Simulation summary

When ordered ScAs0.25P0.75 (space group #65) is calculated with r²SCAN, the shear modulus G is 67.3 GPa, the E-modulus is 165 GPa, the Poisson ratio is 0.22, the mass per unit volume is 3.75 g cm⁻³, the bulk modulus under hydrostatic loading is 99.5 GPa and the A^U is 0.31.

When Li2WO4 (space group R-3) is calculated with r²SCAN, the shear modulus G is 18.8 GPa, the E-modulus is 49.7 GPa, the Poisson ratio is 0.32, the mass per unit volume is 4.60 g cm⁻³, the bulk modulus under hydrostatic loading is 46.6 GPa and the A^U is 0.41.

When LaGaF6 (space group #225) is calculated with r²SCAN, the shear modulus G is 30.5 GPa, the E-modulus is 81.7 GPa, the Poisson ratio is 0.34, the mass per unit volume is 3.57 g cm⁻³, the bulk modulus under hydrostatic loading is 84.7 GPa and the A^U is 7.7.

We ran r²SCAN+rVV10 on La7BiSb2N2 (space group #139) and found that its shear modulus G is 33.0 GPa, its E-modulus is 85.1 GPa, its Poisson ratio is 0.29, its mass per unit volume is 7.17 g cm⁻³, its bulk modulus under hydrostatic loading is 67.8 GPa and its A^U is 0.29.

We ran r²SCAN on Sc4CoRu3 (space group #139) and found that its shear modulus G is 59.0 GPa, its E-modulus is 154 GPa, its Poisson ratio is 0.30, its mass per unit volume is 6.95 g cm⁻³, its bulk modulus under hydrostatic loading is 131 GPa and its A^U is 0.36.

We ran r²SCAN on MnAu3 (space group #139) and found that its shear modulus G is 30.4 GPa, its E-modulus is 85.1 GPa, its Poisson ratio is 0.40, its mass per unit volume is 15.8 g cm⁻³, its bulk modulus under hydrostatic loading is 139 GPa and its A^U is 1.0.

We ran r²SCAN+U on NiSbO2 (space group C2221) and found that its shear modulus G is 35.8 GPa, its E-modulus is 92.5 GPa, its Poisson ratio is 0.29, its mass per unit volume is 6.35 g cm⁻³, its bulk modulus under hydrostatic loading is 72.3 GPa and its A^U is 0.96.

When Ca6AuIn2 (space group #189) is calculated with r²SCAN, the shear modulus G is 15 GPa and the E-modulus is 40 GPa.

We ran r²SCAN+rVV10 on CuPt-ordered InAs0.5P0.5 and found that its shear modulus G is 31.1 GPa, its E-modulus is 80.5 GPa, its Poisson ratio is 0.29, its mass per unit volume is 5.20 g cm⁻³, its bulk modulus under hydrostatic loading is 65.1 GPa and its A^U is 0.70.

We ran r²SCAN on TaCoRuRh (space group #47) and found that its shear modulus G is 119 GPa, its E-modulus is 309 GPa, its Poisson ratio is 0.29, its mass per unit volume is 13.3 g cm⁻³, its bulk modulus under hydrostatic loading is 248 GPa and its A^U is 1.3.

When CrMoSe2S2 (space group #187) is calculated with r²SCAN+rVV10, the shear modulus G is 30.6 GPa, the E-modulus is 75.6 GPa, the Poisson ratio is 0.24, the mass per unit volume is 5.39 g cm⁻³, the bulk modulus under hydrostatic loading is 36.3 GPa and the A^U is 4.4.

When HfAsTe (space group Immm) is calculated with r²SCAN+rVV10, the shear modulus G is 69 GPa and the E-modulus is 167 GPa.

We ran r²SCAN+rVV10 on Ba2MnTe3 (space group #62) and found that its shear modulus G is 18.3 GPa, its E-modulus is 46.5 GPa, its Poisson ratio is 0.27, its mass per unit volume is 5.43 g cm⁻³, its bulk modulus under hydrostatic loading is 33.4 GPa and its A^U is 0.24.

When Ba2SiTe2Se2 (space group #11) is calculated with r²SCAN+rVV10, the shear modulus G is 15.6 GPa, the E-modulus is 40.1 GPa, the Poisson ratio is 0.28, the mass per unit volume is 5.11 g cm⁻³, the bulk modulus under hydrostatic loading is 30.1 GPa and the A^U is 1.4.

We ran r²SCAN on CaHf2N3 (space group #62) and found that its shear modulus G is 162 GPa and its E-modulus is 386 GPa.

We ran r²SCAN on Sr2(AsO4)Cl (space group #14) and found that its shear modulus G is 14 GPa and its E-modulus is 37 GPa.

When YRuZn4 (space group #216) is calculated with r²SCAN, the shear modulus G is 63.9 GPa, the E-modulus is 163 GPa, the Poisson ratio is 0.28, the mass per unit volume is 8.11 g cm⁻³, the bulk modulus under hydrostatic loading is 122 GPa and the A^U is 0.00.

We ran r²SCAN on half-Heusler TiIrSb (space group F-43m) and found that its shear modulus G is 71 GPa and its E-modulus is 187 GPa.

When Zr2Ru (space group P4/mmm) is calculated with r²SCAN, the shear modulus G is 69.3 GPa, the E-modulus is 178 GPa, the Poisson ratio is 0.29, the mass per unit volume is 8.20 g cm⁻³, the bulk modulus under hydrostatic loading is 139 GPa and the A^U is 0.28.

We ran r²SCAN on α-Mg2C3 and found that its shear modulus G is 49 GPa and its E-modulus is 127 GPa.

We ran r²SCAN on VNi9Ga2 (space group #123) and found that its shear modulus G is 99.5 GPa, its E-modulus is 259 GPa, its Poisson ratio is 0.30, its mass per unit volume is 9.07 g cm⁻³, its bulk modulus under hydrostatic loading is 216 GPa and its A^U is 0.83.

When TlRh2O4 (space group Pmmn) is calculated with r²SCAN, the shear modulus G is 28 GPa and the E-modulus is 77 GPa.

When Dy2Mn3Si5 (space group #128) is calculated with r²SCAN, the shear modulus G is 92 GPa and the E-modulus is 214 GPa.

We ran r²SCAN on Sc2RuP (space group Amm2) and found that its shear modulus G is 46.2 GPa, its E-modulus is 123 GPa, its Poisson ratio is 0.33, its mass per unit volume is 5.26 g cm⁻³, its bulk modulus under hydrostatic loading is 119 GPa and its A^U is 0.88.

We ran r²SCAN+rVV10 on Rb4Au2BiSb (space group #38) and found that its shear modulus G is 6.5 GPa, its E-modulus is 17.4 GPa, its Poisson ratio is 0.34, its mass per unit volume is 5.93 g cm⁻³, its bulk modulus under hydrostatic loading is 16.6 GPa and its A^U is 3.5.

We ran r²SCAN+U on Mn7(PO4)6 (space group #2) and found that its shear modulus G is 32.4 GPa, its E-modulus is 85.1 GPa, its Poisson ratio is 0.31, its mass per unit volume is 3.69 g cm⁻³, its bulk modulus under hydrostatic loading is 52.1 GPa and its A^U is 3.6.

When BaGa (space group #166) is calculated with r²SCAN+rVV10, the shear modulus G is 9.6 GPa, the E-modulus is 24.9 GPa, the Poisson ratio is 0.30, the mass per unit volume is 4.46 g cm⁻³, the bulk modulus under hydrostatic loading is 19.6 GPa and the A^U is 15.

When cubic perovskite CsSrF3 is calculated with r²SCAN, the shear modulus G is 22.0 GPa, the E-modulus is 56.7 GPa, the Poisson ratio is 0.29, the mass per unit volume is 4.26 g cm⁻³, the bulk modulus under hydrostatic loading is 45.0 GPa and the A^U is 1.5.

We ran r²SCAN on MnCo6P4 (space group #187) and found that its shear modulus G is 103 GPa, its E-modulus is 268 GPa, its Poisson ratio is 0.29, its mass per unit volume is 7.30 g cm⁻³, its bulk modulus under hydrostatic loading is 217 GPa and its A^U is 0.08.

We ran r²SCAN on CsTi3Bi3 (space group Immm) and found that its shear modulus G is 9 GPa and its E-modulus is 23 GPa.

When CaZr2Pt2 (space group I4/mmm) is calculated with r²SCAN, the shear modulus G is 37.5 GPa, the E-modulus is 101 GPa, the Poisson ratio is 0.35, the mass per unit volume is 8.82 g cm⁻³, the bulk modulus under hydrostatic loading is 114 GPa and the A^U is 0.38.

We ran r²SCAN+U on Ca3NiMnO6 (space group #167) and found that its shear modulus G is 80 GPa and its E-modulus is 199 GPa.